Simulation summary

Crystal & Symmetry & System & Functional & Remark & Result \\
\hline
Ba2Li & I4/mcm & on the lattice of Ba2Zn & HSE06 & - & DOS near E$_F$ (about ±0.2 eV) 1.111 states/eV per atom \\
Mo$_8$ScZr$_3$ & R3m & - & r²SCAN & - & Sc 3d partial density of states at the Fermi level per eV per Sc atom 0.43; Zr 4d partial density of states at the Fermi level per eV per Zr atom 0.49; Mo 4d partial density of states at the Fermi level per eV per Mo atom 0.47 \\
F$_8$Li$_2$Np & I4/mmm & - & r²SCAN & - & abs(m$_{spin}$) on Np (SOC) 0.89 Bohr magnetons; net spin magnetic moment including spin–orbit interaction 0.94 μB per formula unit \\
AuGa$_5$ & C2/m & - & r²SCAN & - & ε″ (interband, 3 eV) 13; ε″ (interband, 5 eV) 3.5 \\
AgO$_6$SbSr$_3$ & R$\bar{3}$c & free holes & HSE06+SOC & - & maximum S²σ/τ at room temperature 15 ×10¹⁰ W/(m K² s); maximum S²σ/τ at 600 K 18 ×10¹⁰ W/(m K² s); maximum S²σ/τ at 900 K 17 ×10¹⁰ W/(m K² s) \\
AlFe$_3$Zr$_2$ & P6$_3$/mmc & - & r²SCAN & - & electronic DOS at the Fermi energy 0.57 per eV per atom \\
AlHfIr$_2$ & P4/mmm & - & r²SCAN & - & real part of the relative permittivity at 633 nm 7.2; dielectric loss factor ε″ at 633 nm wavelength 13 \\
Zr2NiGe & P21/m & - & r²SCAN & - & color coordinate L* 73; CIE 1976 a* coordinate 3; colour coordinate b* 2; CIELAB chroma 4 \\
Ba4CaCu2V4F28 & C2 & - & r²SCAN+U & - & onset of opposite-spin states below the top of the valence band 1.48 eV; opposite-spin conduction band edge above the CBM 0.74 eV \\
alpha-Al$_2$O$_3$ & - & O monovacancy next to C incorporated on the Al sublattice & r²SCAN & C_Al–v_O can rearrange into a lower defect & binding energy ((C$_\text{Al}$-V$_\text{O}$)$^{+}$ from C$_\text{Al}^{+}$ + V$_\text{O}^{0}$, positive = bound) 2.12 eV \\
AgAlCl$_4$ & I$\bar{4}$ & - & r²SCAN+rVV10 shifted to the HSE06 gap & - & refractive index extrapolated to infinite wavelength 1.70; high-frequency dielectric constant 2.89; optical constant n at 589 nm 1.72; double refraction at long wavelengths 0.007; birefringence at a wavelength of 589 nm 0.007; V-number 45 \\
La3Pt3Bi4 & I-43d & - & r²SCAN+rVV10 & - & magnitude of the Bi quadrupole coupling constant 459 MHz; highest ν$_{NQR}$(Bi) 76.5 MHz \\
BaCr$_4$S$_7$ & P2$_1$/c & temperature: 300 K & r²SCAN & - & median mean free path of heat carriers 6.3 nm; median v$_g$ of heat-carrying phonons 1.9 km/s; median lifetime of heat-carrying phonons 3.7 ps \\
BCa$_3$N$_3$ & P4/mmm & Li incorporated on the Ca sublattice, 2h site at (0.5, 0.5, 0.28), under the most favorable growth conditions for the defect & r²SCAN with HSE06 band edges & further charges may be stable & formation energy for E$_F$ in the middle of the band gap 0.63 eV \\
Ta$_3$B$_4$/Si (111) Schottky contact & - & - & r²SCAN & - & interface energy E$_{int}$ 1.59 J m⁻² \\
Ba$_2$SnZn$_3$ & Fmmm & - & r²SCAN & - & volume 30.2 Å3/atom \\